{"formula": "pyrophanite (manganese titanate)", "xc": "PET-OMATPES (a learned potential that was trained on r2SCAN), at its own relaxed structure and not DFT's", "unit-cell volume (hexagonal axes, 30 atoms) [Å³]": 323.1, "volume per atom [Å³]": 10.77}
{"formula": "CaSnO3 (calcium stannate)", "sg": "R-3", "xc": "PBEsol+U", "unit-cell volume (hexagonal axes) [Å³]": 407.4, "number of formula units Z": 6, "volume per atom [Å³]": 13.58}
{"formula": "TaC", "sg": "P-62m", "xc": "SevenNet-0 (machine-learned potential)", "unit-cell volume [Å³]": 72.81, "number of formula units Z": 3}
{"formula": "Ba2SrMg", "sg": "F-43m", "xc": "MACE-MPA-0 (machine-learned potential)", "unit-cell volume [Å³]": 759.4, "number of formula units Z": 4}
{"formula": "MnPSe3 (manganese phosphorus triselenide)", "sg": "R-3", "xc": "r2SCAN+rVV10", "unit-cell volume (hexagonal axes) [Å³]": 701.7, "number of atoms in the cell": 30}
{"formula": "Cd3HgSe4", "sg": "R3m", "xc": "LDA", "unit-cell volume (hexagonal axes) [Å³]": 649.9, "number of formula units Z": 3}
{"formula": "CdHg2Zn2Se5", "sg": "R3m", "xc": "r²SCAN", "unit-cell volume (hexagonal axes, 30 atoms) [Å³]": 797.2}
{"formula": "TiMo5Si4", "sg": "P4/mmm", "xc": "PBEsol", "unit-cell volume [Å³]": 141.4, "number of atoms in the cell": 10}
{"formula": "Sr2TiTaO6", "sg": "I4/m", "xc": "PBEsol", "unit-cell volume [Å³]": 248.3, "number of atoms in the cell": 20, "volume per atom [Å³]": 12.41}
{"formula": "Zr2NbGe6", "sg": "C222", "xc": "PET-OMat-S (machine-learned potential)", "unit-cell volume (18 atoms) [Å³]": 318.8}
{"formula": "SrCuPF", "sg": "P4/nmm", "xc": "r²SCAN", "unit-cell volume [Å³]": 137.0, "number of formula units Z": 2, "volume per atom [Å³]": 17.13}
{"formula": "Mn3Pt", "sg": "P-4m2", "xc": "SevenNet-0 (machine-learned potential)", "remark": "doubtful", "unit-cell volume (4 atoms) [Å³]": 51.04}
{"formula": "Li3Ga2", "sg": "R-3m", "xc": "r2SCAN+D3(BJ)", "unit-cell volume (hexagonal axes, 15 atoms) [Å³]": 219.2}
{"formula": "TiNiIn", "sg": "P63/mmc", "xc": "r²SCAN", "unit-cell volume [Å³]": 93.78, "number of atoms in the cell": 6}
{"formula": "Fe3Co2Ni7", "sg": "P-4m2", "xc": "MACE-MPA-0 (machine-learned potential)", "unit-cell volume (Z = 1) [Å³]": 134.4}
{"formula": "V2CP2", "sg": "C2/m", "xc": "rVV10", "unit-cell volume (10 atoms) [Å³]": 119.2}
{"formula": "WAl3N2", "sg": "Imm2", "xc": "PBEsol", "unit-cell volume [Å³]": 136.4, "number of formula units Z": 2}
{"formula": "Mn4Pt3Ni", "sg": "P4/mmm", "xc": "HISS", "unit-cell volume (8 atoms) [Å³]": 118.3}
{"formula": "CoCu3Al3", "sg": "R3m", "xc": "EAM (force field)", "remark": "doubtful: it relaxed to a cell whose proportions differ from the given one's by over 8%", "unit-cell volume (hexagonal axes, Z = 3) [Å³]": 291.1}
{"formula": "MgSc2O4", "sg": "R3m", "xc": "r²SCAN", "unit-cell volume (hexagonal axes) [Å³]": 497.6, "number of formula units Z": 6, "volume per atom [Å³]": 11.85}
{"formula": "sodalite-type Li4Al3Si3O12Cl", "xc": "r²SCAN", "unit-cell volume (46 atoms) [Å³]": 598.0}
{"formula": "CdPb4Se5", "sg": "I4/mmm", "xc": "rSCAN", "unit-cell volume [Å³]": 564.1, "number of formula units Z": 2}
{"formula": "TaAs", "sg": "P63mc", "xc": "MACE-MPA-0 (machine-learned potential)", "unit-cell volume (4 atoms) [Å³]": 74.95}
{"formula": "Na2Pt3Sb", "sg": "R-3m", "xc": "r²SCAN", "unit-cell volume (hexagonal axes) [Å³]": 341.3, "number of atoms in the cell": 18, "volume per atom [Å³]": 18.96}